HSE06 gives Pb$_3$GeO$_5$ (No. 4) a volume of the conventional unit cell of 322.7 Å³ and a number of formula units Z of 2. r2SCAN predicts that CoFeB$_8$ (No. 115) has a volume of the conventional unit cell (Z = 1) of 67.40 Å³.